According to HISS, the Ta-Au compound Ta5Au [C2/m, #12] has a unit cell volume (Z = 2) of 213.9 Å³ and a volume per atom of 17.83 Å³.